Calculated properties

Calculations on TiNbO4 (space group I-4m2) with DFT (r2SCAN) yield a unit-cell volume (Z = 2) of 148.9 Å³.
With DFT (r2SCAN), we obtain for HfNb2Cu (space group C2/m) a cell volume V (16 atoms) of 277.8 Å³.